Simulation summary

1. K2Ti(IO3)6 (No. 148): r²SCAN electron Fröhlich coupling constant 5.52, α_h 8.28, average LO phonon energy 48 meV
2. rock-salt CaS: r²SCAN electron Fröhlich coupling constant 1.52, electron polaron binding energy 67 meV, electron polaron effective mass 0.58 m_e, α_h 1.89, hole-polaron binding energy E_b 84 meV, polaronic hole mass 1.2 m_e
3. YO(NO3) (Pcca): r2SCAN+rVV10 and r2SCAN electron Fröhlich coupling constant 10.9, average LO phonon energy 57 meV
4. Li16Nb2ON8 (No. 148): r²SCAN electron Fröhlich coupling constant 1.85, electron polaron binding energy 148 meV, α_h 3.75, hole-polaron binding energy E_b 308 meV, average LO phonon energy 78 meV
5. aragonite (CaCO3): r²SCAN electron Fröhlich coupling constant 4.27, electron polaron binding energy 247 meV, electron polaron effective mass 3.0 m_e, α_h 6.19, average LO phonon energy 54 meV
6. KZnAs (No. 187): r2SCAN+rVV10 and r2SCAN electron Fröhlich coupling constant 0.326, electron polaron binding energy 7.5 meV, electron polaron effective mass 0.092 m_e, α_h 0.713, hole-polaron binding energy E_b 16 meV
7. ZnAlAsSe (No. 160): r²SCAN electron Fröhlich coupling constant 0.276, electron polaron binding energy 9.9 meV, electron polaron effective mass 0.15 m_e, α_h 0.528, hole-polaron binding energy E_b 19 meV, polaronic hole mass 0.54 m_e
8. Na3NbO4 (C2/m): r²SCAN electron Fröhlich coupling constant 7.37, α_h 15.6, average LO phonon energy 54 meV
9. CuC2NH2Br (No. 2): r2SCAN+rVV10 and r2SCAN electron Fröhlich coupling constant 3.00, electron polaron binding energy 58 meV, average LO phonon energy 19 meV
10. ordered In0.25Al0.75Te (No. 186): r2SCAN+rVV10 and r2SCAN electron Fröhlich coupling constant 0.345, electron polaron binding energy 10 meV, α_h 0.392, hole-polaron binding energy E_b 12 meV, polaronic hole mass 0.41 m_e, average LO phonon energy 30 meV
11. InSiSe3 (No. 12): r2SCAN+rVV10 and r2SCAN electron Fröhlich coupling constant 1.01, electron polaron binding energy 18 meV, electron polaron effective mass 0.35 m_e, α_h 1.44, hole-polaron binding energy E_b 26 meV, polaronic hole mass 0.89 m_e
12. Rb3(CO3)F (R-3c): r²SCAN electron Fröhlich coupling constant 4.59, electron polaron binding energy 157 meV, electron polaron effective mass 1.7 m_e, α_h 15.9, average LO phonon energy 32 meV